| Compound | Space group | Method | Result |
|---|---|---|---|
| MnFeCo | Fmm2 | PBEsol | unit cell volume 128.8 Å³; number of atoms in the cell 12 |
| RbK2OF | P2_1/m | r2SCAN | unit cell volume (10 atoms) 224.5 Å³ |
| ZnLuGaSeTe$_{3}$ | P1 | PBEsol | unit cell volume 217.6 Å³; number of formula units Z 1 |
| orthorhombic Pt$_{3}$Si | - | r2SCAN | unit cell volume 237.5 Å³; number of atoms in the cell 16 |
| C15 LaRu$_{2}$ | - | LAK | unit cell volume (Z = 8) 494.4 Å³; volume per atom 20.60 Å³ |
| Ni$_{4}$Rh | I4/mmm | r2SCAN | unit cell volume 113.3 Å³; number of atoms in the cell 10 |
| gamma′-Fe$_{4}$N | - | OFR2 | unit cell volume 53.25 Å³; number of formula units Z 1 |
| Tb2Cr4Si5 | Ibam | PBE | unit cell volume 654.7 Å³; number of formula units Z 4 |